Simulation summary

When kermesite (Sb2OS2) [#2] is calculated with r2SCAN+rVV10 shifted to the HSE06 gap, the long-wavelength limit of the optical refractive index n_∞ is 2.85, the optical dielectric constant is 8.12, the refractive index at 589 nm is 3.19, the long-wavelength Δn is 0.231, the Δn(589 nm) is 0.266 and the optical absorption edge at 1 μm⁻¹ (direct transitions only) is 2.28 eV. Experimentally, Sb2OS2 (P-1) has a refractive index of 2.75 (kermesite, at 589 nm, anisotropic crystal).

When InSn2SbSe5 [Cmc21] is calculated with r2SCAN+rVV10 shifted to the HSE06 gap, the long-wavelength limit of the optical refractive index n_∞ is 3.77, the optical dielectric constant is 14.2, the refractive index at 589 nm is 5.20, the long-wavelength Δn is 0.354, the Δn(589 nm) is 1.269 and the optical absorption edge at 1 μm⁻¹ (direct transitions only) is 1.38 eV.

We ran r2SCAN+rVV10 shifted to the HSE06 gap on triclinic AuTeCl7 [#2] and found that its long-wavelength limit of the optical refractive index n_∞ is 2.09, its optical dielectric constant is 4.35, its refractive index at 589 nm is 2.20, its long-wavelength Δn is 0.306, its Δn(589 nm) is 0.408 and its Abbe coefficient is 10.

When trigonal CaEu(OH)2Br2 [#156] is calculated with r2SCAN shifted to the HSE06 gap, the long-wavelength limit of the optical refractive index n_∞ is 1.78, the optical dielectric constant is 3.17, the refractive index at 589 nm is 1.83, the long-wavelength Δn is 0.016, the Δn(589 nm) is 0.037 and the Abbe coefficient is 17.

When tetragonal NaLa5Se8 [#82] is calculated with r2SCAN+rVV10 shifted to the HSE06 gap, the long-wavelength limit of the optical refractive index n_∞ is 2.76, the optical dielectric constant is 7.62, the refractive index at 589 nm is 3.04, the long-wavelength Δn is 0.023, the Δn(589 nm) is 0.020 and the optical absorption edge at 1 μm⁻¹ (direct transitions only) is 2.62 eV.

We ran r2SCAN+rVV10 shifted to the HSE06 gap on hexagonal LaBr2F [#194] and found that its long-wavelength limit of the optical refractive index n_∞ is 1.88, its optical dielectric constant is 3.54, its refractive index at 589 nm is 1.92, its long-wavelength Δn is 0.006, its Δn(589 nm) is 0.004 and its Abbe coefficient is 31.

We ran r2SCAN shifted to the HSE06 gap on monoclinic Ba2PbIrO6 [#12] and found that its long-wavelength limit of the optical refractive index n_∞ is 2.92, its optical dielectric constant is 8.54, its refractive index at 589 nm is 2.14, its long-wavelength Δn is 0.146, its Δn(589 nm) is 0.669 and its optical absorption edge at 1 μm⁻¹ (direct transitions only) is 1.00 eV.

When tetragonal K10O3I4 [#139] is calculated with r2SCAN+rVV10 shifted to the HSE06 gap, the long-wavelength limit of the optical refractive index n_∞ is 1.72, the optical dielectric constant is 2.95, the refractive index at 589 nm is 1.77, the long-wavelength Δn is 0.008, the Δn(589 nm) is 0.008 and the optical absorption edge at 1 μm⁻¹ (direct transitions only) is 2.56 eV.

We ran r2SCAN shifted to the HSE06 gap on tetragonal KSi [#142] and found that its long-wavelength limit of the optical refractive index n_∞ is 2.72, its optical dielectric constant is 7.41, its refractive index at 589 nm is 3.62, its long-wavelength Δn is 0.006, its Δn(589 nm) is 0.005 and its optical absorption edge at 1 μm⁻¹ (direct transitions only) is 1.99 eV.

We ran r2SCAN shifted to the HSE06 gap on monoclinic AcNF [#12] and found that its long-wavelength limit of the optical refractive index n_∞ is 2.22, its optical dielectric constant is 4.92, its refractive index at 589 nm is 2.38, its long-wavelength Δn is 0.207, its Δn(589 nm) is 0.344 and its optical absorption edge at 1 μm⁻¹ (direct transitions only) is 1.77 eV.

When trigonal BiSiTe3 [#162] is calculated with r2SCAN+rVV10 shifted to the HSE06 gap, the long-wavelength limit of the optical refractive index n_∞ is 3.74, the optical dielectric constant is 14.0, the refractive index at 589 nm is 5.29, the long-wavelength Δn is 0.264, the Δn(589 nm) is 0.953 and the optical absorption edge at 1 μm⁻¹ (direct transitions only) is 1.55 eV.

When AgPtIO6 [P-31c] is calculated with r2SCAN shifted to the HSE06 gap, the long-wavelength limit of the optical refractive index n_∞ is 2.42, the optical dielectric constant is 5.87, the refractive index at 589 nm is 2.67, the long-wavelength Δn is 0.201, the Δn(589 nm) is 0.196 and the optical absorption edge at 1 μm⁻¹ (direct transitions only) is 2.65 eV.